r2SCAN+U gives MgNiCm2O6 in R-3 a total magnetic moment of 0.00 μB per formula unit.